First-principles data

| Crystal | Symmetry | Method | Result | experimental value |
|---|---|---|---|---|
| Ti3Te | Pm-3n | DFT (r2SCAN) | saturation magnetization 0.23 T; spin polarization at E_F -28 % | - |
| Y2Mn5Co12 | R-3m | DFT (r2SCAN) | saturation magnetization 1.64 T; spin polarization at E_F -31 % | - |
| Fe2Co | P4/mmm | DFT (r2SCAN) | saturation magnetization 2.49 T; spin polarization at E_F -29 % | Fe2Co (phase not stated): saturation magnetisation 2.43 T (298 K, saturation induction, approximate composition) |
| Li4U3NpS8 | R-3m | DFT (r2SCAN) | saturation magnetization 0.44 T | - |